First-principles data

| Crystal | Symmetry | Functional | Result |
|---|---|---|---|
| hexagonal Hf4SbTe3 | P-6m2, no. 187 | LDA | E_form -0.71 eV per atom |
| tetragonal GaBP2 | P-4m2, no. 115 | MS2 | atomic volume 15.4 Å3/atom |